We ran r2SCAN with HSE06 band edges on a potassium self-interstitial (K_i) in beta-potassium carbonate in C2/c (remark: further charges may be stable) and found that its zero-phonon transition energy for hole capture by the q = 0 defect is 4.83 eV, its structural relaxation energy after a defect of charge 0 captures a hole is 1.88 eV, its average phonon energy for hole capture in charge state 0 is 99 meV, its photoluminescence peak energy for radiative recombination of a valence-band hole with the defect in charge state 0 is 2.95 eV and its emission linewidth at 300 K for hole capture by the 0 charge state is 1.04 eV.

When an arsenic self-interstitial (As_i) in orthorhombic InAsSe3 in Cmc21 is calculated with r2SCAN+rVV10 with HSE06 band edges (remark: further charges may be stable), the zero-phonon transition energy for hole capture by the q = +2 defect is 0.81 eV, the structural relaxation energy after a defect of charge +2 captures a hole is 0.52 eV, the average phonon energy for hole capture in charge state +2 is 10 meV, the lower-bound estimate of the Huang–Rhys parameter S for hole trapping in charge state +2 is 50.8 and the ΔEb (classical, nonradiative hole capture, q = +2) is 0.04 eV.

We ran r2SCAN with HSE06 band edges on carbon at the phosphorus position (C_P) in monoclinic Ca3Al2P4 in C2/c (Wyckoff site 8f, x = 0.16, y = 0.09, z = 0.94) and found that its ZPL (e⁻ capture at q = 0) is 1.60 eV, its reorganisation energy λ for electron capture by a centre of charge 0 is 0.44 eV, its average phonon energy ⟨ħω⟩ for electron trapping at a defect of charge 0 is 37 meV, its Huang–Rhys factor (lower bound) for electron capture in the 0 charge state is 11.8, its classical ΔEb for nonradiative electron capture at charge 0 is 0.76 eV and its peak emission energy Eem for electron capture at charge 0 (if radiative) is 1.16 eV.

When interstitial H in beta-ZnP2 in P21/c is calculated with r2SCAN with HSE06 band edges, the ZPL (e⁻ capture at q = 0) is 0.95 eV and the reorganisation energy λ for electron capture by a centre of charge 0 is 0.82 eV.

When nitrogen at the oxygen position (N_O) in monoclinic Zn4O(AsO4)2 in P21/c (4e site (0.28, 0.18, 0.15)) is calculated with r2SCAN with HSE06 band edges, the ZPL (e⁻ capture at q = 0) is 2.33 eV, the reorganisation energy λ for electron capture by a centre of charge 0 is 1.08 eV, the average phonon energy ⟨ħω⟩ for electron trapping at a defect of charge 0 is 56 meV, the Huang–Rhys factor (lower bound) for electron capture in the 0 charge state is 19.2, the classical ΔEb for nonradiative electron capture at charge 0 is 0.36 eV and the peak emission energy Eem for electron capture at charge 0 (if radiative) is 1.25 eV.

We ran r2SCAN with HSE06 band edges on F on S's site in Ga2S3 in Imm2 (site 2a at 0 0 0.24) and found that its zero-phonon transition energy for hole capture by the q = 0 defect is 1.58 eV, its structural relaxation energy after a defect of charge 0 captures a hole is 1.05 eV, its average phonon energy for hole capture in charge state 0 is 31 meV, its lower-bound estimate of the Huang–Rhys parameter S for hole trapping in charge state 0 is 33.8 and its ΔEb (classical, nonradiative hole capture, q = 0) is 0.07 eV.

When Zn vacancy in ZnGa2S4 in P-42m is calculated with r2SCAN with HSE06 band edges (remark: further charges may be stable), the ZPL (e⁻ capture at q = -1) is 1.50 eV, the reorganisation energy λ for electron capture by a centre of charge -1 is 0.63 eV, the average phonon energy ⟨ħω⟩ for electron trapping at a defect of charge -1 is 31 meV, the Huang–Rhys factor (lower bound) for electron capture in the -1 charge state is 20.7, the classical ΔEb for nonradiative electron capture at charge -1 is 0.29 eV and the peak emission energy Eem for electron capture at charge -1 (if radiative) is 0.86 eV.

When N vacancy in AlN in Fm-3m is calculated with r2SCAN with HSE06 band edges, the ZPL (e⁻ capture at q = +2) is 4.74 eV, the average phonon energy ⟨ħω⟩ for electron trapping at a defect of charge +2 is 78 meV and the peak emission energy Eem for electron capture at charge +2 (if radiative) is 3.73 eV.

When a nitrogen-on-fluorine antisite defect (N_F) in orthorhombic Sr2BN2F in Pnma is calculated with r2SCAN with HSE06 band edges (remark: further charges may be stable), the ZPL (e⁻ capture at q = +1) is 2.45 eV.

We ran r2SCAN+rVV10 with HSE06 band edges on a zinc-on-selenium antisite defect (Zn_Se) in rhombohedral Mg4ZnSe5 in R3m (on the 3a site, fractional coordinates 0, 0, 0.95) (remark: further charges may be stable) and found that its zero-phonon transition energy for hole capture by the q = 0 defect is 2.00 eV, its structural relaxation energy after a defect of charge 0 captures a hole is 0.46 eV, its photoluminescence peak energy for radiative recombination of a valence-band hole with the defect in charge state 0 is 1.54 eV and its emission linewidth at 300 K for hole capture by the 0 charge state is 0.39 eV.

When niobium at the tungsten position (Nb_W) in triclinic BiCuW2O8 in P-1 is calculated with r2SCAN with HSE06 band edges (remark: further charges may be stable), the ZPL (e⁻ capture at q = 0) is 1.81 eV, the reorganisation energy λ for electron capture by a centre of charge 0 is 0.59 eV, the average phonon energy ⟨ħω⟩ for electron trapping at a defect of charge 0 is 42 meV, the classical ΔEb for nonradiative electron capture at charge 0 is 0.63 eV, the peak emission energy Eem for electron capture at charge 0 (if radiative) is 1.22 eV and the luminescence band width at 300 K for capture of an electron by the defect with charge 0 is 0.45 eV.

We ran r2SCAN with HSE06 band edges on nitrogen at the oxygen position (N_O) in trigonal barium antimonate in P-31m and found that its zero-phonon transition energy for hole capture by the q = -1 defect is 3.00 eV, its structural relaxation energy after a defect of charge -1 captures a hole is 1.15 eV, its average phonon energy for hole capture in charge state -1 is 55 meV, its lower-bound estimate of the Huang–Rhys parameter S for hole trapping in charge state -1 is 20.9, its ΔEb (classical, nonradiative hole capture, q = -1) is 0.75 eV and its photoluminescence peak energy for radiative recombination of a valence-band hole with the defect in charge state -1 is 1.85 eV.

When a vacant gallium site (Vac_Ga) in monoclinic La2GaN3 in C2/c is calculated with r2SCAN with HSE06 band edges (remark: further charges may be stable), the ZPL (e⁻ capture at q = +3) is 1.37 eV, the reorganisation energy λ for electron capture by a centre of charge +3 is 0.59 eV, the peak emission energy Eem for electron capture at charge +3 (if radiative) is 0.77 eV and the luminescence band width at 300 K for capture of an electron by the defect with charge +3 is 0.50 eV.

We ran r2SCAN with HSE06 band edges on a chlorine self-interstitial (Cl_i) in monoclinic Sr2(CN2)Cl2 in C2/m (remark: further charges may be stable) and found that its ZPL (e⁻ capture at q = 0) is 4.32 eV, its reorganisation energy λ for electron capture by a centre of charge 0 is 0.87 eV, its average phonon energy ⟨ħω⟩ for electron trapping at a defect of charge 0 is 54 meV, its Huang–Rhys factor (lower bound) for electron capture in the 0 charge state is 16.3, its classical ΔEb for nonradiative electron capture at charge 0 is 3.39 eV and its peak emission energy Eem for electron capture at charge 0 (if radiative) is 3.44 eV.

We ran r2SCAN+rVV10 with HSE06 band edges on Se on S's site in As2Se2S in C2/m and found that its ZPL (e⁻ capture at q = -1) is 0.61 eV, its reorganisation energy λ for electron capture by a centre of charge -1 is 0.44 eV, its average phonon energy ⟨ħω⟩ for electron trapping at a defect of charge -1 is 19 meV, its Huang–Rhys factor (lower bound) for electron capture in the -1 charge state is 23.3 and its classical ΔEb for nonradiative electron capture at charge -1 is 0.02 eV.

We ran r2SCAN with HSE06 band edges on a titanium-on-calcium antisite defect (Ti_Ca) in orthorhombic Ca3Ti2O7 in Cmc21 (on the 8b lattice site at 0.19, 0.24, 0.08) (remark: further charges may be stable) and found that its zero-phonon transition energy for hole capture by the q = +1 defect is 3.81 eV, its structural relaxation energy after a defect of charge +1 captures a hole is 0.98 eV, its average phonon energy for hole capture in charge state +1 is 68 meV, its lower-bound estimate of the Huang–Rhys parameter S for hole trapping in charge state +1 is 14.4, its ΔEb (classical, nonradiative hole capture, q = +1) is 2.04 eV and its photoluminescence peak energy for radiative recombination of a valence-band hole with the defect in charge state +1 is 2.83 eV.

When antimony at the tin position (Sb_Sn) in 2H-tin disulfide in P-3m1 is calculated with HSE06, the zero-phonon transition energy for hole capture by the q = 0 defect is 1.59 eV, the structural relaxation energy after a defect of charge 0 captures a hole is 0.48 eV, the average phonon energy for hole capture in charge state 0 is 34 meV, the lower-bound estimate of the Huang–Rhys parameter S for hole trapping in charge state 0 is 14.3, the ΔEb (classical, nonradiative hole capture, q = 0) is 0.64 eV and the photoluminescence peak energy for radiative recombination of a valence-band hole with the defect in charge state 0 is 1.11 eV.

When a vacant phosphorus site (Vac_P) in trigonal SrCa2P2 in P-3m1 is calculated with r2SCAN+rVV10 with HSE06 band edges (remark: further charges may be stable), the ZPL (e⁻ capture at q = +2) is 1.37 eV, the reorganisation energy λ for electron capture by a centre of charge +2 is 0.33 eV, the average phonon energy ⟨ħω⟩ for electron trapping at a defect of charge +2 is 23 meV, the Huang–Rhys factor (lower bound) for electron capture in the +2 charge state is 14.6, the classical ΔEb for nonradiative electron capture at charge +2 is 0.81 eV and the peak emission energy Eem for electron capture at charge +2 (if radiative) is 1.04 eV.

When a fluorine self-interstitial (F_i) in 6H-rubidium magnesium fluoride is calculated with r2SCAN with HSE06 band edges, the ZPL (e⁻ capture at q = 0) is 5.99 eV, the reorganisation energy λ for electron capture by a centre of charge 0 is 2.18 eV, the average phonon energy ⟨ħω⟩ for electron trapping at a defect of charge 0 is 55 meV, the Huang–Rhys factor (lower bound) for electron capture in the 0 charge state is 39.9 and the peak emission energy Eem for electron capture at charge 0 (if radiative) is 3.81 eV.

When carbon at the phosphorus position (C_P) in orthorhombic silicon diphosphide in Pbam (Wyckoff position 4h (0.04, 0.88, 0.5)) is calculated with r2SCAN+rVV10 with HSE06 band edges, the ZPL (e⁻ capture at q = 0) is 1.17 eV, the reorganisation energy λ for electron capture by a centre of charge 0 is 0.22 eV, the average phonon energy ⟨ħω⟩ for electron trapping at a defect of charge 0 is 51 meV, the Huang–Rhys factor (lower bound) for electron capture in the 0 charge state is 4.4, the classical ΔEb for nonradiative electron capture at charge 0 is 1.02 eV and the peak emission energy Eem for electron capture at charge 0 (if radiative) is 0.95 eV.

When aluminum at the tin position (Al_Sn) in cubic lutetium stannate in Fd-3m is calculated with r2SCAN with HSE06 band edges (remark: further charges may be stable), the ZPL (e⁻ capture at q = 0) is 3.46 eV, the reorganisation energy λ for electron capture by a centre of charge 0 is 1.21 eV, the average phonon energy ⟨ħω⟩ for electron trapping at a defect of charge 0 is 52 meV, the Huang–Rhys factor (lower bound) for electron capture in the 0 charge state is 23.2, the classical ΔEb for nonradiative electron capture at charge 0 is 1.04 eV and the peak emission energy Eem for electron capture at charge 0 (if radiative) is 2.24 eV.

When a selenium-on-arsenic antisite defect (Se_As) in monoclinic As2SeS2 in P21/c (4e site (0.05, 0.13, 0.28)) is calculated with r2SCAN+rVV10 with HSE06 band edges, the zero-phonon transition energy for hole capture by the q = 0 defect is 1.01 eV, the structural relaxation energy after a defect of charge 0 captures a hole is 0.62 eV, the average phonon energy for hole capture in charge state 0 is 11 meV, the lower-bound estimate of the Huang–Rhys parameter S for hole trapping in charge state 0 is 54.5 and the ΔEb (classical, nonradiative hole capture, q = 0) is 0.06 eV.

When magnesium at the lutetium position (Mg_Lu) in orthorhombic Lu3B5O12 in Pmna (Wyckoff 8i, at 0.14 0.0 0.31 in direct coordinates) is calculated with r2SCAN with HSE06 band edges (remark: further charges may be stable), the ZPL (e⁻ capture at q = 0) is 5.79 eV, the reorganisation energy λ for electron capture by a centre of charge 0 is 1.34 eV, the average phonon energy ⟨ħω⟩ for electron trapping at a defect of charge 0 is 92 meV, the Huang–Rhys factor (lower bound) for electron capture in the 0 charge state is 14.6, the classical ΔEb for nonradiative electron capture at charge 0 is 3.68 eV and the peak emission energy Eem for electron capture at charge 0 (if radiative) is 4.45 eV.

When lithium at the tin position (Li_Sn) in rutile tin dioxide is calculated with DD-RSH-CAM (remark: further charges may be stable), the zero-phonon transition energy for hole capture by the q = -2 defect is 2.93 eV, the structural relaxation energy after a defect of charge -2 captures a hole is 1.33 eV, the average phonon energy for hole capture in charge state -2 is 54 meV, the lower-bound estimate of the Huang–Rhys parameter S for hole trapping in charge state -2 is 24.4, the ΔEb (classical, nonradiative hole capture, q = -2) is 0.49 eV and the photoluminescence peak energy for radiative recombination of a valence-band hole with the defect in charge state -2 is 1.61 eV.